Simulation summary

LiSi2N3 (Cmc2_1), Si on the N site (Si_N), 4a site (0, 0.23, 0.57), most favorable growth conditions for the defect; r2SCAN with HSE06 band edges (remark: further charges may be stable); defect formation energy E^f for a mid-gap Fermi level: 4.81 eV